Simulation summary

## Hg4S3Se [Pmn21]
optB88-vdW results
volume of the conventional unit cell: 429.6 Å³
number of formula units Z: 2
volume per atom: 26.85 Å³

## BiPd2Ca2 [C2/c, No. 15]
r2SCAN meta-GGA results
volume of the conventional unit cell: 467.8 Å³
number of formula units Z: 4

## Sc2O2S [P-3m1]
DFT (PBEsol) results
volume of the conventional unit cell: 66.40 Å³
number of atoms in the cell: 5
volume per atom: 13.28 Å³

## Cu2YBaO5 [Cmcm, No. 63]
r2SCAN meta-GGA results
volume of the conventional unit cell (36 atoms): 481.0 Å³

## Sn6Cu6Sr [Immm, No. 71]
r2SCAN meta-GGA results
volume of the conventional unit cell: 490.9 Å³
number of formula units Z: 2

## Ru3MoP2 [Pmn21, No. 31]
r2SCAN meta-GGA results
volume of the conventional unit cell: 159.1 Å³
number of atoms in the cell: 12

## CuSiO3 [Pmma, No. 51]
HSE06+D3(BJ) results
remark: not the ground state
volume of the conventional unit cell: 112.1 Å³
number of atoms in the cell: 10

## chalcopyrite ZnSiP2 [I-42d]
PBE+D3 results
volume of the conventional unit cell (16 atoms): 298.4 Å³
volume per atom: 18.65 Å³

## Ta2Au6Al [Fmmm]
r2SCAN meta-GGA results
volume of the conventional unit cell: 614.5 Å³
number of atoms in the cell: 36
volume per atom: 17.07 Å³

## thortveitite-type Co2P2O7
DFT (PBEsol) results
volume of the conventional unit cell: 233.5 Å³
number of atoms in the cell: 22

## 2H-TaSe2 [P63/mmc, No. 194]
rev-vdW-DF2 results
volume of the conventional unit cell (Z = 2): 133.4 Å³
volume per atom: 22.23 Å³

## InSc3O [Pm-3m, No. 221]
DFT-LDA results
volume of the conventional unit cell (5 atoms): 81.63 Å³

## TiSi3O8 [P-4, No. 81]
DFT-LDA results
volume of the conventional unit cell (12 atoms): 186.6 Å³

## SnSi2 [P3m1, No. 156]
PW91 results
volume of the conventional unit cell: 302.5 Å³
number of formula units Z: 4
volume per atom: 25.20 Å³

## L-SbOF [Pnma, No. 62]
r²SCAN+rVV10 results
volume of the conventional unit cell (Z = 4): 193.6 Å³

## fcc Ca [Fm-3m, No. 225]
DFT (PBEsol) results
volume of the conventional unit cell (4 atoms): 162.3 Å³

## MnPt [R-3m, No. 166]
r²SCAN+rVV10 results
remark: not the ground state; doubtful
volume of the conventional unit cell (hexagonal axes): 155.4 Å³
number of atoms in the cell: 12
volume per atom: 12.95 Å³

## CaO2 [I4/mmm]
r2SCAN meta-GGA results
volume of the conventional unit cell (Z = 2): 72.37 Å³
volume per atom: 12.06 Å³

## CrScC2 [Cmcm, No. 63]
DFT (PBE) results
volume of the conventional unit cell: 165.6 Å³
number of atoms in the cell: 16

## Rh
r2SCAN meta-GGA results
volume of the conventional unit cell (4 atoms): 55.82 Å³
volume per atom: 13.96 Å³

## ZnCaSi [C2/m, No. 12]
DFT (PBEsol) results
volume of the conventional unit cell: 228.7 Å³
number of atoms in the cell: 12

## VNbTiN3 [Imm2, No. 44]
MACE-MPA-0 (machine-learned potential) results
volume of the conventional unit cell (12 atoms): 116.3 Å³

## WPt3 [I4/mmm]
r2SCAN meta-GGA results
volume of the conventional unit cell: 121.5 Å³
number of atoms in the cell: 8

## LiCu2PS4 [I-42m]
r2SCAN meta-GGA results
volume of the conventional unit cell: 285.4 Å³
number of formula units Z: 2
volume per atom: 17.84 Å³